DFT results

monoclinic In₄AlGaN₆ (Cm, monoclinic)
functional: GFN1-xTB (tight binding)
unit cell volume: 373.5 Å³
number of formula units Z: 2

KRbAg2Se2 (P4mm)
functional: hybrid DFT (HSE06)
cell volume V (6 atoms): 166.1 Å³

orthorhombic Sr₂Au₃Si (Pmm2, orthorhombic)
functional: rMS-RPBEl
unit-cell volume (Z = 1): 152.8 Å³

orthorhombic GeTe₂ (germanium ditelluride) (Pna2₁, orthorhombic)
functional: HSEsol
volume of the conventional unit cell: 393.1 Å³
number of formula units Z: 4

monoclinic Sc₂S₃ (scandium(III) sulfide) (C2/m, monoclinic)
functional: MACE-MPA-0+D3(BJ) (machine-learned potential)
unit cell volume: 410.8 Å³
number of formula units Z: 4

trigonal Ti₂W₂Cu₃ (P3m1, trigonal)
functional: HISS
unit cell volume (Z = 1): 98.22 Å³

monoclinic ZrSe₃ (zirconium triselenide) (P2₁/m, monoclinic)
functional: r2SCAN+D4
unit cell volume (8 atoms): 194.9 Å³

YHfPd6 (R-3m)
functional: DFT (r2SCAN)
unit cell volume (hexagonal axes): 788.2 Å³
number of atoms in the cell: 48
volume per atom: 16.42 Å³

tetragonal AlW₂O₆ (P4₂/mnm, tetragonal)
functional: DFT (r2SCAN)
conventional cell volume (18 atoms): 184.7 Å³

tetragonal ordered Mg₀.₅Hg₀.₅SnP₂ (I4̄, tetragonal)
functional: MACE-MPA-0 (machine-learned potential)
volume of the unit cell: 409.1 Å³
number of atoms in the cell: 16
volume per atom: 25.57 Å³

orthorhombic PtGeS (Pca2₁, orthorhombic)
functional: DFT (r2SCAN)
conventional cell volume: 205.6 Å³
number of atoms in the cell: 12

cubic Cs₂LiFeBr₆ (Fm3̄m, cubic)
functional: r2SCAN+U+rVV10
unit cell volume: 1198 Å³
number of formula units Z: 4

Zr3Ta3SiAs2 (P-62m)
functional: DFT (PBEsol)
cell volume V: 158.4 Å³
number of formula units Z: 1
volume per atom: 17.60 Å³

rhombohedral AgAlS₂ (silver aluminum sulfide) (R3̄m, rhombohedral)
functional: r2SCAN+D4
volume of the unit cell (hexagonal axes): 232.7 Å³
number of atoms in the cell: 12

monoclinic B₃SbP₂ (Cc, monoclinic)
functional: DFT (PBE)
unit cell volume (24 atoms): 327.4 Å³

rhombohedral ScInS₂ (R3̄m, rhombohedral)
functional: DFT (PBEsol)
cell volume (hexagonal axes): 259.3 Å³
number of formula units Z: 3
volume per atom: 21.61 Å³

K2ClBr (R-3m)
functional: DFT (PBEsol)
unit-cell volume (hexagonal axes): 393.3 Å³
number of atoms in the cell: 12

cubic germanium telluride (Fm3̄m, cubic)
functional: DFT (r2SCAN)
conventional cell volume (Z = 4): 213.0 Å³

cubic Cu₃Co₃Te₂O₁₂ (I2₁3, cubic)
functional: r2SCAN+U
volume of the unit cell: 881.6 Å³
number of formula units Z: 4
volume per atom: 11.02 Å³

tetragonal Rb₂CuAsSe₄ (I4̄, tetragonal)
functional: hybrid DFT (HSE06)
conventional cell volume: 486.6 Å³
number of atoms in the cell: 16

FeCuSb2O6 (R3)
functional: PET-OMat-S (machine-learned potential)
volume of the unit cell (hexagonal axes, Z = 3): 421.8 Å³

TiNbO4 (Cmmm)
functional: hybrid DFT (HSE06)
unit cell volume: 131.4 Å³
number of formula units Z: 2

orthorhombic CaSnO₃ (calcium stannate) (Pnma, orthorhombic)
functional: PBEsol, at 300 K with vibrations, on the crystal relaxed again in that
unit-cell volume (Z = 4): 250.2 Å³
volume per atom: 12.51 Å³

orthorhombic Ag₂GeS₂Te (Cmc2₁, orthorhombic)
functional: PET-OMat-S (machine-learned potential)
unit cell volume (24 atoms): 620.3 Å³
volume per atom: 25.85 Å³

monoclinic RbSbS₃ (P2₁, monoclinic)
functional: DFT (r2SCAN)
conventional cell volume: 307.4 Å³
number of atoms in the cell: 10

orthorhombic La₃SbN (Cmmm, orthorhombic)
functional: r2SCAN+rVV10
cell volume (20 atoms): 521.6 Å³
volume per atom: 26.08 Å³

orthorhombic strontium stannate (Pnma, orthorhombic)
functional: rigid-ion Morse (force field)
unit cell volume (Z = 4): 267.2 Å³

cubic Mg₄N₂Se (Fd3̄m, cubic)
functional: r2SCAN+rVV10
unit-cell volume (56 atoms): 860.2 Å³

cubic ZrO2 (Fm-3m)
functional: DFT (PBEsol)
cell volume: 131.1 Å³
number of atoms in the cell: 12
volume per atom: 10.93 Å³

Ca4BiS2Cl (I4/mmm)
functional: DFT (r2SCAN)
cell volume V: 425.6 Å³
number of atoms in the cell: 16

apatite calcium fluoride phosphate
functional: r2SCAN, at 300 K with vibrations
volume of the conventional unit cell (Z = 2): 529.2 Å³
volume per atom: 12.60 Å³

MnP-type rhodium germanide
functional: MACE-MPA-0 (machine-learned potential)
volume of the unit cell (8 atoms): 123.7 Å³
volume per atom: 15.46 Å³